Calculated properties

With r2SCAN+rVV10, we obtain for monoclinic K$_2$TiOS$_2$ (No. 14) a magnetic moment of 0.00 μB/formula unit.